r2SCAN+rVV10 with HSE06 band edges predicts that PbZrO3(001) [Pbam] on BaTiO3(110) [P4mm], coincidence cell 2 has a ΔEv (PbZrO3 relative to BaTiO3) of 1.76 eV and a ΔEc (PbZrO3 relative to BaTiO3) of 2.01 eV. r2SCAN+rVV10 with HSE06 band edges gives AlSb(100) [F-43m] on GdInO3(10-10) [P63cm] (remark: 4f levels left out) a ΔEv (AlSb relative to GdInO3) of 3.05 eV and a ΔEc (AlSb relative to GdInO3) of 1.06 eV. r2SCAN+rVV10 with HSE06 band edges gives Pnma YScO3(100) on I-42d CuAlSe2(110) a ΔEv (YScO3 relative to CuAlSe2) of -2.66 eV and a ΔEc (YScO3 relative to CuAlSe2) of 1.34 eV. r2SCAN+rVV10 with HSE06 band edges predicts that Pa-3 RuSe2(100) on Fm-3m NaBr(100) has a ΔEv (RuSe2 relative to NaBr) of 1.79 eV and a ΔEc (RuSe2 relative to NaBr) of -2.32 eV. r2SCAN+rVV10 with HSE06 band edges predicts that BN(110) [F-43m] on XeF2(101) [I4/mmm] has a ΔEv (BN relative to XeF2) of -0.441 eV and a ΔEc (BN relative to XeF2) of 1.47 eV. r2SCAN+rVV10 with HSE06 band edges gives Th2N2Te(103) [I4/mmm] on BaZrO3(110) [Pm-3m] a ΔEv (Th2N2Te relative to BaZrO3) of 2.88 eV and a ΔEc (Th2N2Te relative to BaZrO3) of 0.251 eV. r2SCAN+rVV10 with HSE06 band edges gives ZnS(110) [F-43m] on PbTi3O7(100) [P21/m] a ΔEv (ZnS relative to PbTi3O7) of 0.121 eV and a ΔEc (ZnS relative to PbTi3O7) of 0.239 eV. r2SCAN+rVV10 with HSE06 band edges predicts that R-3m NaInSe2(10-14) on F-43m CdSe(110) has a ΔEv (NaInSe2 relative to CdSe) of -0.30 eV and a ΔEc (NaInSe2 relative to CdSe) of 0.09 eV. r2SCAN+rVV10 with HSE06 band edges predicts that R-3c AlF3(10-14) on Amm2 BaTiO3(010) has a ΔEv (AlF3 relative to BaTiO3) of -4.07 eV and a ΔEc (AlF3 relative to BaTiO3) of 3.16 eV. r2SCAN+rVV10 with HSE06 band edges gives P63/mmc BaAgSb(10-10) on P42/mnm ZnSb2O6(100) a ΔEv (BaAgSb relative to ZnSb2O6) of 3.60 eV and a ΔEc (BaAgSb relative to ZnSb2O6) of 1.14 eV. r2SCAN+rVV10 with HSE06 band edges predicts that Fe2O3(01-12) [R-3c] on LaFeO3(110) [Pnma] has a ΔEv (Fe2O3 relative to LaFeO3) of 0.22 eV and a ΔEc (Fe2O3 relative to LaFeO3) of 0.01 eV. r2SCAN+rVV10 with HSE06 band edges predicts that Ca2Ge(100) [Pnma] on Ca2Si(100) [Pnma], coincidence cell 2 has a ΔEv (Ca2Ge relative to Ca2Si) of 0.106 eV and a ΔEc (Ca2Ge relative to Ca2Si) of 0.124 eV.